La2OS2 in P21/c was studied in Slack's formula on r2SCAN's elastic constants, where its κL (Slack, 300 K) equals 2.51 W/mK.